{"formula": "orthorhombic C₂H₆S₂", "sg": "P2₁2₁2₁", "xc": "rVV10", "volume [Å3/atom]": 11.1}
{"formula": "triclinic Cd₂B₂O₅ (cadmium pyroborate)", "sg": "P-1", "xc": "r²SCAN", "ion-clamped dielectric constant": 3.23, "ionic part of the relative permittivity": 5.74, "optical refractive index": 1.80, "n_max − n_min": 0.108, "R (below Eg)": 0.081, "clamped-ion polarisability [Å³ per formula unit]": 10.7}
{"formula": "monoclinic RbK₃Zn₂As₂H₂", "sg": "Pm", "xc": "r²SCAN", "theoretical energy band gap [eV]": 2.02}
{"formula": "(10-10) trigonal BaCa₂MgSi₂O₈ surface", "sg": "P-3", "case": "terminated by a half layer of BaMg over O, from the bulk band edges", "xc": "HSE", "CBM depth below vacuum [eV]": -1.28}